Task: estimate the r²SCAN result for KCuTiS3 [Cmcm].
Answer: ΔHf -1.29 eV per atom

Q: What does GGA-PBEsol give for FeIr6Pt [P4/mmm]?
A: The computed energy band gap is 0.00 eV.

Q: What does r2SCAN+rVV10 give for Ba3GaS4Br [I4/mcm]?
A: The total magnetic moment per atom is 0.00 μB/atom.

Task: estimate the r²SCAN result for TaVSi [P3m1] (remark: without LO-TO splitting).
Answer: highest phonon wavenumber at q = 0 (without LO–TO splitting) 429 cm^-1

Task: estimate the GGA-PBE result for the (11-20) face of WC-type TaC (slab thickness = 9.1 Å).
Answer: work function Φ 4.15 eV
In experiments on TaC (Fm-3m), the work function is 3.8 eV.

Q: What does r²SCAN give for Mn6PtGa [P4/mmm]?
A: The ΔHf is -0.30 eV per atom.

Task: estimate the r2SCAN+rVV10 result for NdSn4Sb5 [R-3m] (remark: 4f moments left out).
Answer: total magnetic moment per atom 0.00 μB/atom

Q: What does r²SCAN give for Li2PdGa [F-43m]?
A: The computed energy band gap is 0.00 eV.

Task: estimate the r2SCAN+rVV10 result for CuGaTe2 [P-42c].
Answer: mean atomic volume 26.9 Å³ per atom

Q: What does GGA-PBE give for K2(NH3)H2 [Amm2]?
A: The mean atomic volume is 17.0 Å³ per atom.

Q: What does r2SCAN+rVV10 give for ZnSe6 [C2]?
A: The density is 5.26 g cm⁻³ and the atomisation energy per atom is 2.71 eV per atom.

Q: What does r²SCAN give for VNi2Pd4Pt3 [P4/mmm] (remark: the magnetic order is undecided)?
A: The largest atomic magnetic moment is 1.57 μB, the net magnetization is 0.12 T, the spin polarization ratio at the Fermi energy (absolute value) is 44 % and the magnetic energy difference ΔE = E_other − EFM (lowest-energy other order) is -15 meV per magnetic atom.